Calculated properties

## ordered Li2ScAlSe1.5S2.5 [No. 1]
PBEsol results
unit cell volume (16 atoms): 358.4 Å³